Computed values

compound; symmetry; system; functional; σ(E_ads) of OH from the BEEF-vdW ensemble [eV]; BEEF-vdW error estimate for E_ads(Cl) [eV]; BEEF-vdW ensemble uncertainty in the adsorption energy difference between Cl and OH [eV]
NiCu2Zn; P4/mmm; (111) surface; the study of adsorption in BEEF-vdW (on RPBE's structures); 0.23; 0.12; 0.18